hexagonal zirconium(II) iodide (#194) / r²SCAN+rVV10 / volume of the unit cell (6 atoms) 185.0 Å³
hexagonal Mg3Ru3Ga2B (#189) / r2SCAN / volume of the unit cell (Z = 1) 124.7 Å³ / volume per atom 13.86 Å³